Compound  Space group  System  Method  Remark  Highest zone-center phonon [cm⁻¹]
tetragonal Cu1 Ti1 Zr2  P4₂/mmc, No. 131  -  PBEsol  without LO-TO splitting  263
monoclinic Bi1 O5 V1  C2/c, No. 15  keeping the VSbO₅ lattice  HSE06  without LO-TO splitting  965
tetragonal C3 Ti2 W2  I4/mmm, No. 139  -  PET-OMat-S (machine-learned potential)  without LO-TO splitting  811
trigonal Cd3 Mg3 Se2 Te4  P3m1, No. 156  (0001) plane strained biaxially by +1%, remaining dimensions unchanged  PBEsol  without LO-TO splitting  291
monoclinic Ba2 F8 Mo1  C2/m, No. 12  -  r2SCAN+U  has imaginary modes; without LO-TO splitting  612
orthorhombic La2 Sr1 Te4  Cmcm, No. 63  -  r2SCAN+rVV10  has imaginary modes; without LO-TO splitting  158
Zr2As  I4/mmm  on the lattice of Ti2As  PBEsol  without LO-TO splitting  344
LaCu2Sn2  P4/nmm  -  r2SCAN  has imaginary modes; without LO-TO splitting  205